With PET-MAD-S 1.6 (machine-learned potential), we obtain for Hg₃STe₂ [P3m1, #156] a volume of the conventional unit cell of 194.1 Å³, a number of formula units Z of 1 and a volume per atom of 32.34 Å³.

Calculations on AlNbNi₂ [P4/mmm, #123] with AM05 yield a cell volume (4 atoms) of 50.69 Å³ and a volume per atom of 12.67 Å³.

With PBEsol, we obtain for Au₂FeIn₂ [P3̄m1, #164] a cell volume V of 97.53 Å³, a number of atoms in the cell of 5 and a volume per atom of 19.51 Å³.

Calculations on In₂K [Imma, #74] with r2SCAN yield a unit cell volume of 383.3 Å³ and a number of formula units Z of 4.